Ti2PdNiZn2In2 [#115] / HISS / unit-cell volume: 124.7 Å³ / number of formula units Z: 1 / volume per atom: 15.59 Å³
Mg2SeTe [#156] / DFT-PBEsol / volume of the unit cell (4 atoms): 118.3 Å³ / volume per atom: 29.58 Å³
Sr2Ta2O7 [Cmc21] / DFT-r2SCAN / unit cell volume (44 atoms): 619.6 Å³ / volume per atom: 14.08 Å³
Y3GaC [#221] / DFT-r2SCAN / unit cell volume (Z = 1): 114.4 Å³ / volume per atom: 22.88 Å³
KNaMgZnP2 [#25] / DFT-HSE06 / conventional cell volume (6 atoms): 133.9 Å³
GeZrO4 [#65] / DFT-PBEsol / volume of the conventional unit cell (12 atoms): 133.6 Å³
Cs2ScRe(CN)6 [#225] / DFT-r2SCAN / unit cell volume (Z = 4): 1245 Å³
GaAl3Se6 [R-3] / DFT-PBEsol / unit cell volume (hexagonal axes, 30 atoms): 635.8 Å³ / volume per atom: 21.19 Å³
Ga2Al5P4Bi3 [#160] / r2SCAN+SOC / unit cell volume (hexagonal axes): 1049 Å³ / number of atoms in the cell: 42
Pd5Zn2Al [#139] / PET-OMat-S (machine-learned potential) / unit cell volume: 234.8 Å³ / number of formula units Z: 2 / volume per atom: 14.68 Å³
Ni10SnSiSe4 [#65] / rev-vdW-DF2 / volume of the conventional unit cell: 472.5 Å³ / number of atoms in the cell: 32
Nb5Ru3 [#229] / DFT-r2SCAN / unit cell volume (Z = 2): 259.2 Å³ / volume per atom: 16.20 Å³
TaWS4 [Pmma] / DFT (LDA) / unit cell volume: 211.6 Å³ / number of formula units Z: 2 / volume per atom: 17.63 Å³
TiHfN2 [#166] / TM / unit-cell volume (hexagonal axes, 12 atoms): 126.6 Å³
MoWO6 [#99] / DFT-r2SCAN / cell volume V: 112.5 Å³ / number of formula units Z: 1 / volume per atom: 14.07 Å³
BaSn5 [#191] / BLYP / volume of the unit cell (6 atoms): 202.7 Å³
Si3C [#160] / PBE+D3(BJ) / volume of the conventional unit cell (hexagonal axes): 170.5 Å³ / number of formula units Z: 3
Be2GeSiAs4 [#82] / BEEF-vdW / cell volume V: 320.4 Å³ / number of formula units Z: 2 / volume per atom: 20.02 Å³
SnGeSeTe [#6] / SevenNet-l3i5 (machine-learned potential) / cell volume: 116.1 Å³ / number of formula units Z: 1 / volume per atom: 29.03 Å³
TiHfPtSe6 [#149] / r2SCAN+rVV10 / volume of the unit cell (9 atoms): 211.7 Å³
Rh3Te4 [#12] / DFT-PBEsol / unit-cell volume (14 atoms): 299.9 Å³ / volume per atom: 21.42 Å³
KSiSb [#186] / DFT-r2SCAN / cell volume (6 atoms): 187.1 Å³
Ba3O [#67] / DFT-PBEsol / unit-cell volume (Z = 4): 813.4 Å³
LaMn4In8 [#139] / PET-OMat-S (machine-learned potential) / cell volume V: 502.0 Å³ / number of formula units Z: 2